IrPt$_{2}$Au [No. 123] by G0W0 from r2SCAN => hot-electron lifetime at 2 eV (G0W0) 4.6 fs, λ$_{IMFP}$ of electrons at an energy of 2 eV (G0W0) 5.8 nm, λ$_{IMFP}$ of electrons at an energy of 5 eV (G0W0) 2.7 nm, quasihole lifetime at 2 eV from one-shot GW 3.6 fs, inelastic mean free path (IMFP) of 2 eV holes from G₀W₀ 1.7 nm
ScCl [R-3m] by G0W0 from r2SCAN => hot-electron lifetime at 2 eV (G0W0) 1.8 fs, λ$_{IMFP}$ of electrons at an energy of 2 eV (G0W0) 0.4 nm, λ$_{IMFP}$ of electrons at an energy of 5 eV (G0W0) 0.3 nm, quasihole lifetime at 2 eV from one-shot GW 1.4 fs, inelastic mean free path (IMFP) of 2 eV holes from G₀W₀ 0.4 nm
TaReN$_{2}$ [No. 187], start: r²SCAN by G0W0 from r2SCAN => hot-electron lifetime at 2 eV (G0W0) 2.5 fs, λ$_{IMFP}$ of electrons at an energy of 2 eV (G0W0) 0.6 nm, quasihole lifetime at 2 eV from one-shot GW 8.8 fs, inelastic mean free path (IMFP) of 2 eV holes from G₀W₀ 3.1 nm, λ$_{IMFP}$ of electrons at an energy of 5 eV (G0W0) 0.9 nm